Simulation summary

Calculations on CaLa2S2F4 in I4/mmm with r2SCAN shifted to the HSE06 gap yield a theoretical onset above band gap of 0.72 eV, an onset of direct absorption at 10 per μm of 4.41 eV, a direct absorption at 589 nm of 0.00 per μm and an efficiency of an ideal solar cell 0.5 μm thick by direct absorption of 2.4 %. Calculations on the MnNiP(001) surface in P4/nmm (11.6 Å slab) with r2SCAN yield a mean distance to the nearest neighbour of 2.366 Å, a distance between the film's outermost nuclei of 9.614 Å and a shortest distance between two atoms of 2.289 Å. Calculations on NaRbKSb in F-43m with PBEsol (remark: without LO-TO splitting) yield a highest zone-center phonon frequency of 118 cm-1. With HISS, we obtain for disodium sulfite in P-3 a theoretical widest gap near the Fermi level of 7.196 eV and a theoretical gap between filled and empty levels of 7.196 eV. Calculations on Y12Ni6Pd in Im-3 with r2SCAN yield a site moments (Y) of 0.07 μB, a site moments (Ni) of 0.08 μB and a site moments (Pd) of 0.05 μB. Calculations on Zr3Ir2NiZnAl2 in Amm2 with HSE12s yield a density of states within about 0.2 eV of the Fermi level of 0.463 states/eV per atom. With r2SCAN, we obtain for Ba4AgIn in P4/mmm a mean Bader basin volume (Ba) of 44.4 Å³, a mean Bader basin volume (Ag) of 47.5 Å³ and a mean Bader basin volume (In) of 54.3 Å³. Calculations on AuNiIn in F-43m with BEEF-vdW yield a lowest optical phonon at the zone centre (negative if imaginary) of 96.88 cm⁻¹. Calculations on Ru2Ni2GeSi in P4mm with HSE06 yield a density of states within about 0.2 eV of the Fermi level of 0.174 states/eV per atom, a spin polarisation near the Fermi level of -50.91 % and a largest spin moment on one atom of 1.327 μB. Calculations on EuCrF6 in Fm-3m with r2SCAN+U shifted to the HSE06 gap yield an onset of direct absorption at 10 per μm of 3.14 eV, a direct absorption at 589 nm of 0.00 per μm and an efficiency of an ideal solar cell 0.5 μm thick by direct absorption of 2.4 %. Calculations on Cu2ZnTiS4 in I-42m with HSE06 + SOC yield a undoped Seebeck coefficient (900 K) of -217 μV/K. With r2SCAN, we obtain for Cs2NaPu3O12 in R-3m a hole mass (in the ab plane) of 6.9 m_e and a hole mass (along c) of 7.6 m_e. With r2SCAN, we obtain for the RhTe–F-terminated diamond(111) interface an interface energy of -6.05 J/m². With r2SCAN, we obtain for MgPtAl3 in Pnma a plasma frequency of 4.27 eV, a rms Fermi velocity of 7.04 ×10⁵ m/s, a resistivity times mean free path of 20.6 ×10⁻¹⁶ Ω m², a lowest plasma frequency of 3.26 eV, a highest plasma frequency of 5.58 eV and a resistivity times mean free path along best axis of 12.6 ×10⁻¹⁶ Ω m². With r2SCAN, we obtain for Lu3Os4Si13 in Pm-3n a states at the Fermi level per eV per atom of its element (Lu 5d) of 0.27, a states at the Fermi level per eV per atom of its element (Lu 4f) of 0.003, a states at the Fermi level per eV per atom of its element (Os 5d) of 0.28 and a states at the Fermi level per eV per atom of its element (Si 3p) of 0.19. With r2SCAN, we obtain for Sc6As3TeSe2 in C2/m a volume of 21.3 Å³/atom. Calculations on NdCdCr2O8 in I-4m2 with r2SCAN+U shifted to the HSE06 gap (remark: 4f levels left out) yield a theoretical onset above band gap of 0.17 eV, an onset of direct absorption at 10 per μm of 1.99 eV and an efficiency of an ideal solar cell 0.5 μm thick by direct absorption of 17.3 %. With r2SCAN, we obtain for Ag5NpO5 in C2/m a volume of 14.4 Å³/atom. Calculations on a 2D form of Sb6SSe3Te5 in Cm (2-layer) with HISS yield a theoretical band gap of 0.85 eV. Calculations on Cs2CdSn3Se8 in P212121 with r2SCAN+rVV10 yield a formation energy of -0.79 eV/atom. With r2SCAN, we obtain for BaNi2AsP in I4mm a field gradient Vzz (Ba) of -6.03 ×10²¹ V/m², a field gradient's asymmetry (Ba) of 0.00, a quadrupole coupling size (Ba) of 34.4 MHz, a highest NQR line (Ba) of 17.2 MHz, a field gradient Vzz (Ni) of 1.20 ×10²¹ V/m² and a field gradient's asymmetry (Ni) of 0.01. Calculations on the cubic AuZn(110)/tetragonal CaO2(001) interface with r2SCAN+rVV10 yield a shortest distance across of 1.94 Å and an interface dipole of 0.829 eV. With r2SCAN, we obtain for LaIr2Zn9 in I41/amd a states at the Fermi level per eV per atom of its element (La 5d) of 0.99, a states at the Fermi level per eV per atom of its element (La 4f) of 0.15, a states at the Fermi level per eV per atom of its element (Ir 5d) of 0.51 and a states at the Fermi level per eV per atom of its element (Zn 3d) of 0.011. Calculations on Ti4IrC2 in Cmcm with r2SCAN yield a formation energy of -0.86 eV/atom.